Simulation summary

Within HSEsol, tetragonal LaAgMg₃In₂ (space group P4̄m2) is found to have a volume of the unit cell (7 atoms) of 171.2 Å³.
Within PET-OMat-S+D3(BJ) (machine-learned potential), monoclinic TaNb₂N₃ (space group Cm) is found to have a volume of the unit cell (24 atoms) of 259.8 Å³.